Calculations on rhombohedral KScO2 (potassium scandium oxide) (R-3m, no. 166) with r²SCAN yield an elastic shear modulus of 69.4 GPa and an E-modulus of 172 GPa. With r²SCAN, we obtain for Ba3DyRhO6 (R-3c) an electron effective mass in the ab plane of 4.0 m_0 and an electron mass parallel to the c-axis of 1.8 m_0. Calculations on triclinic C28H30N4O14S2 (P-1, no. 2) with r²SCAN+rVV10 shifted to the HSE06 gap yield an optical absorption edge at 1 μm⁻¹ (direct transitions only) of 4.27 eV, a calculated absorption onset relative to the band gap of 0.03 eV, an optical absorption edge at 10 μm⁻¹ (direct transitions only) of 4.33 eV, a 589 nm absorption coefficient due to k-conserving transitions of 0.00 per μm and an ideal solar cell efficiency for a 0.5 μm thick absorber with direct absorption only of 0.0 %. With PET-OMAD-S (machine-learned potential), we obtain for tetragonal Cs3O4F (I4/mmm, no. 139) (at 4 GPa) a volume of 20.4 A^3/atom. Calculations on tetragonal Hf10VSb5 (hafnium vanadium antimonide) (I422, no. 97) with r²SCAN yield a net spin moment of 0.00 μB per atom. With r²SCAN, we obtain for recoil-free γ-ray resonance absorption by antimony-121 in cubic NaLi2Sb (sodium lithium antimonide) (Fm-3m, no. 225) a δIS (Sb, rel. to InSb) of 1.88 mm/s and a nuclear quadrupole coupling constant of antimony of 0.00 mm/s. With r²SCAN+U, we obtain for triclinic Cr3W(PO4)6 (P1, no. 1) a formation energy from the elements of -2.28 eV/atom. Calculations on Al_Si in orthorhombic Cu2MgSiS4 (Pmn21, no. 31) with r²SCAN with HSE06 band edges yield an E(0/−) - E_VBM of 0.21 eV and an E_CBM - E(0/−) of 2.85 eV. With LDA, we obtain for tetragonal LiSbO2 (P4/nmm, no. 129) a strong optical absorption onset E_onset at 10 μm⁻¹ of 1.244 eV, an optical reflectance for 589 nm light of 21.68 %, a refractive index at 589 nm of 2.601, an extinction coefficient at 589 nm of 0.563, a refractive index at 193 nm of 1.504 and an extinction coefficient at 193 nm of 1.370. Calculations on CoPt8 (I4/mmm) with r²SCAN yield an elastic shear modulus of 87 GPa and an E-modulus of 235 GPa. With r²SCAN with HSE06 band edges, we obtain for Sr3Co on amorphous Al2O3 (remark: a learned potential made the glass; doubtful) a hole barrier height of 5.146 eV. Calculations on CdI2/PtO2 bilayer with r²SCAN+rVV10 with HSE06 band edges yield a conduction band offset (CdI2 relative to PtO2) of 1.16 eV. With r²SCAN, we obtain for tetragonal NbNi3Zn2 intermetallic (P4/mmm, no. 123) a distance between the nearest nickel and zinc atoms of 2.47 Å and a distance between the nearest niobium and nickel atoms of 2.69 Å. With PBEsol, we obtain for bismuth-IV (Cmce, no. 64) (-0.75% biaxial strain in the (010) plane) a distance from Bi to its farthest first-shell neighbor of 3.675 Å and an out-of-plane strain normal to (010) of 0.820 %. Calculations on Ag2ZrGa (Fm-3m) with r²SCAN yield a volumetric mass density of 8.75 g cm⁻³, an energy relative to competing phases of 260 meV atom⁻¹, a cohesive energy per atom of 3.67 eV/atom and a DOS at EF of 0.33 per eV per atom. With r²SCAN, we obtain for orthorhombic RbLuSb2O7 (Imma, no. 74) a net spin moment of 0.00 μB per atom. With r²SCAN+rVV10, we obtain for the (110) surface plane of orthorhombic K2NaInSb2 (potassium sodium indium antimonide) (Cmce, no. 64) (terminated by K over Sb and Na, from the bulk band edges) a conduction band minimum below the vacuum level of 2.70 eV. With r²SCAN+SOC, we obtain for Fe2CoZn (P4/mmm) a Co orbital moment for magnetization along the c axis of 0.073 μB and a mL(Co) with spins along the a direction of 0.066 μB. With r²SCAN with HSE06 band edges, we obtain for F on Te's site in Be5Te3Se2 (I-4m2) (site 4f at 0 0.5 0.64, in the growth that favours it most) an energy of formation for net charge +1 with the electron chemical potential at the VBM of 1.05 eV, an energy of formation for net charge 0 with the electron chemical potential at the VBM of 2.84 eV and an energy of formation for net charge -1 with the electron chemical potential at the VBM of 4.71 eV. Calculations on the AlN/In0.25Al0.625Ga0.125N heterojunction, strained to GaN (0001) with HSE06+SOC yield a conduction band offset (In0.25Al0.625Ga0.125N relative to AlN) of -1.398 eV, a calculated bandgap of AlN of 5.080 eV and a calculated bandgap of In0.25Al0.625Ga0.125N of 3.343 eV. Calculations on orthorhombic CaPdAl3 intermetallic (Pnma, no. 62) with r²SCAN yield a Fermi-level density of states of 0.29 per eV per atom. Calculations on monoclinic Y2Pd3Si2 (yttrium palladium silicide) (C2/m, no. 12) with r²SCAN yield a bare Drude plasma energy of 3.56 eV, a lowest principal unscreened plasma frequency of 2.20 eV, an energy of the lowest-lying plasmon of 16.18 eV, a fraction of incident sunlight absorbed by an opaque specimen of 46 %, a visible transmittance T_vis at a film thickness of 10 nm of 30 % and a width of the hyperbolic frequency range of 0.00 eV. Calculations on a Cu2ZnSnS4(100)/BaSb2O6(10-12) stack with r²SCAN+rVV10 yield a d_min (film–substrate) of 2.02 Å. With r²SCAN, we obtain for orthorhombic SrZnF4 (strontium zinc fluoride) (Cmc21, no. 36) a frequency of the most intense Raman mode of 273 1/cm, a strongest Raman peak area as % of total spectral area of 16, a Raman scattering efficiency S of the strongest mode of 5.2 ×10⁻⁹ per cm per sr, a Raman scattering efficiency dS/dΩ summed over all modes of 32 ×10⁻⁹ per cm per sr and a mean ε∞ of 2.28.